First-principles data

Task: estimate the r²SCAN+rVV10 with HSE06 band edges result for NaI(100) [Fm-3m] with a KHgF3(100) [Pm-3m] overlayer.
Answer: VBO (KHgF3 − NaI) -1.33 eV and CBO (KHgF3 − NaI) -3.63 eV

Q: What does DD-RSH-CAM give for Ca2K3F7 (space group I4/mmm)?
A: The theoretical energy gap is 12.41 eV.

Q: What does DFT (LDA) give for C14H12O8S4 (space group P-1) (uniaxial strain ∥ [100]: +3.6%, transverse dimensions constant) (remark: doubtful)?
A: The electron effective mass is 3.15 m₀.

Task: estimate the DFT (r2SCAN) result for Cu3Si (space group Pm-3m).
Answer: mean atomic volume 11.6 A^3/atom

Q: What does DFT (r2SCAN) give for In2CuIr2CoTi2 (space group P-4m2)?
A: The slope of ln(magnetic moment) vs. ln(volume) is 0.81 and the bulk modulus is 181 GPa.

Q: What does r²SCAN+rVV10 with HSE06 band edges give for Cm AlGa3N4(010) [wurtzite (11-20)] on Cm InGa3N4(010) [wurtzite (11-20)]?
A: The VBO (AlGa3N4 − InGa3N4) is -0.49 eV and the CBO (AlGa3N4 − InGa3N4) is 1.06 eV.

Q: What does r²SCAN+rVV10 give for amorphous Zn62In20Ga13Sn5 oxide (remark: a learned potential made the glass)?
A: The ρ is 5.93 g/cm^3.

Task: estimate the DFT (r2SCAN) result for MnW2B2 (space group P4/mbm).
Answer: net magnetic moment μ 0.00 μB per atom